- Rh2PtCu3 [Amm2], +2.25% shear strain between [100] and [010]: r2SCAN lowest zone-center optical phonon frequency (negative if imaginary) 112.0 cm-1
- Ba₅In₂Al₃Sn [P-6m2]: r2SCAN ε″ (interband, 0.5 eV) 13, ε″ (interband, 0.75 eV) 17, ε″ (interband, 1 eV) 25, ε″ (interband, 1.25 eV) 24, ε″ (interband, 1.5 eV) 20, ε″ (interband, 2 eV) 17
- Cu₂HgSnSe₃S [Cm], fluorine at the sulfur position, in the growth that favours it most: r²SCAN with HSE06 band edges (remark: further charges may be stable) formation energy (E_F = E_g/2) 0.87 eV
- Pd₂S₃ [Pmmn], two-dimensional crystal, 1 layer: MS-B86bl E_vac − E_CBM 4.2 eV
- Eu2GeOsO8 [C2]: r2SCAN osmium site moment 0.55 Bohr magnetons
- Fe2Co4GaSi [R-3m], (01-15) surface: r2SCAN surface energy 2.6 J/m2
- ZnGaAlTe4 [I-4], at 300 K: r²SCAN+rVV10 ω at 50% κ_ph accumulation 34 cm-1, ω at 90% κ_ph accumulation 72 cm-1
- chalcopyrite CdSiP₂: r2SCAN magnetization M 0.0 μB per atom
- BaCaAg₁₇ [R3m]: r2SCAN average volume per atom 20 Å³/atom
- Zr₂CrTi₂Mn [Cmcm]: PBEsol bulk modulus B_0 146 GPa
- Cs₂SrZn₂S₄ [C2/m], (010) surface, 6.1 Å film: r2SCAN computed bandgap 1.4 eV
- PtZrSe₃Te [Pm]: r²SCAN+rVV10 a 6.160 Å, unit cell dimension b 3.793 Å, length of lattice vector c 6.271 Å, crystal density 7.375 g/cm³, average distance from each atom to its closest neighbor 2.586 Å, conventional-cell β 90.59 degrees
- TiIrZn₃ [P2₁/m]: r2SCAN ρλ along the worst axis 21.1 ×10⁻¹⁶ Ω m²
- V₄AuGa [Cmmm]: r2SCAN heat of formation -0.1 eV per atom
- Cu₂IrMg [P4/mmm]: r2SCAN lowest zone-center optical phonon frequency (negative if imaginary) 159.5 cm-1
- Sc₂In₄O₉ [P-3c1], scandium self-interstitial: r²SCAN with HSE06 band edges (remark: further charges may be stable) transition level ε(3+/2+) measured from the VBM 3.24 eV, transition level ε(3+/2+) measured down from the CBM 0.77 eV